Calculated properties

formula  symmetry  method  mean free path of electrons at 300 K [nm]
ThTe  Pm-3m  phonons alone in PBEsol, at 300 K  31.3
NaCl-type scandium monoselenide  -  phonons alone in r²SCAN, at 300 K  1.7
TlInPb2  R-3m  phonons alone in PBEsol, at 300 K  6.8
AlB2 (aluminum diboride)  P6/mmm, #191  phonons alone in PBEsol, at 300 K  28.9
PtLi2Ge  F-43m, #216  phonons alone in PBEsol, at 300 K  7.6
antiperovskite InLu3N  Pm-3m, #221  phonons alone in PBEsol, at 300 K  10.6
Zr3OsGa5  P-62m  phonons alone in PBEsol, at 300 K  6.6